Calculated properties

V$_{4}$MnFe$_{2}$ in I4/mmm; r2SCAN; bulk modulus: 114 GPa
Pr2MgNi2 in P4/mbm; r2SCAN; bulk modulus: 63 GPa
Hf8TeSeS2 in Imm2, orthorhombic; PBEsol; bulk modulus: 129 GPa
Sc6Bi2SbSe3 in C2/m; r2SCAN; bulk modulus: 74 GPa
Na$_{2}$MgHf$_{2}$S$_{6}$ in C2/m; r2SCAN; bulk modulus: 45 GPa
Pt$_{2}$Tl$_{3}$ in P$\bar{3}$m1; PBEsol; bulk modulus: 98 GPa
GeCO4 in I-4; r2SCAN; bulk modulus: 66 GPa
LaRu in Pm-3m; PBEsol; bulk modulus: 106 GPa